Formula  Space group  Theory  Distance to the convex hull [meV per atom]  Atomisation energy per atom [eV/atom]  Electronic DOS g(EF) [per eV per atom]  Unrenormalised electronic heat capacity coefficient [mJ/(mol K²)]  D_calc [g cm⁻³]  Spin-orbit-corrected formation energy per atom [eV/atom]
hexagonal PtY8  P-62m  r2SCAN  37  4.59  0.95  20.07  5.49  -0.294